Simulation summary

[r2SCAN] HfZr3Ru4 (R-3m), 99Ru Mössbauer spectrum: mean isomer shift against Ru metal = -0.06 mm/s
[r2SCAN] P4 Pd1 Ru6 (P-6m2), 99Ru nuclear gamma resonance (NGR) spectrum: mean isomer shift against Ru metal = -0.45 mm/s